Computed values

Task: estimate the r²SCAN result for Mg4P6N12Te (I-43m) (remark: signs depend on the cell's orientation).
Answer: piezoelectric tensor component e14 0.35 C/m2

Task: estimate the HSE result for TlC₆OF₅ (P1̄, #2).
Answer: optical permittivity ε_opt 2.83, optical refractive index 1.68, refractive index anisotropy (Δn) 0.287, below-gap reflectance 0.065 and optical polarizability 15.0 Å³ per formula unit

Task: estimate the HSE06 + SOC result for conduction-band electrons in RbCdAuS₂ (Pcca, #54).
Answer: peak thermoelectric power factor per relaxation time at 600 K for a thermopower magnitude of 100 μV/K or more 14 ×10¹⁰ W/(m K² s)

Q: What does r2SCAN+rVV10 give for Na₆HgBr₆Cl₂ (Fm3̄m, #225)?
A: The electron DOS mass mde is 0.46 m_e, the effective density of states in the conduction band at 300 K is 7.8e+18 per cm³, the ΔE to next CB is 2.75 eV, the mh* is 2.0 m_e, the hole DOS effective mass is 8.0 m_e and the NV (300 K) is 5.7e+20 per cm³.

Q: What does r²SCAN give for Fe2IrPt (I4/mmm)?
A: The total DOS at the Fermi energy calculated with SOC is 0.51 per eV per atom and the cohesive energy per atom with spin-orbit coupling (SOC) is 5.44 eV atom⁻¹.

Q: What does r²SCAN give for BaAlSi5O2N7 (P1) (at 300 K)?
A: The median MFP of heat-carrying phonons is 9.2 nm, the v_median of heat-carrying phonons is 3.0 km s⁻¹ and the median lifetime of the phonons responsible for heat conduction is 3.2 ps.

Q: What does r2SCAN+rVV10 give for a monoclinic MgGeO₃(111̄)/wurtzite-stannite Cu₂MgSiSe₄(010) junction?
A: The ideal work of separation (W_sep) is 0.571 J/m^2, the shortest interfacial contact distance is 2.18 Å and the potential step due to the interface dipole is -0.374 eV.

Q: What does r²SCAN give for In₃Ga₂PSb₄ (Imm2, #44)?
A: The formation energy per atom is -0.22 eV atom⁻¹.

Task: estimate the r²SCAN result for the (110) surface of TaNb9 (P4/mmm) (9.2 Å film).
Answer: vacuum work function 4.64 eV

Task: estimate the r2SCAN+U result for LiTiO₂ (Fddd, #70).
Answer: bulk/shear modulus ratio 1.50, longitudinal wave velocity 8.09 km s⁻¹, transverse acoustic velocity 4.81 km s⁻¹, mean sound velocity vm 5.33 km s⁻¹, ΘD 759 K and lower limit of lattice thermal conductivity 2.3 W/(m K)

Q: What does r2SCAN+rVV10 give for a tetragonal Hf₂Si(101)/orthorhombic ZnSiN₂(010) junction (remark: this method failed a lab check: work of separation)?
A: The ideal work of separation (W_sep) is 2.80 J/m^2.

Q: What does HSE06 + SOC give for conduction-band electrons in Sb₂O(SO₄)(TeO₃) (P1̄, #2)?
A: The thermopower at 300 K for a doping level of 1e+18 cm⁻³ is -642 uV/K, the thermopower at 300 K for a doping level of 1e+19 cm⁻³ is -445 uV/K, the thermopower at 300 K for a doping level of 1e+20 cm⁻³ is -252 uV/K and the thermopower at 300 K for a doping level of 1e+21 cm⁻³ is -79 uV/K.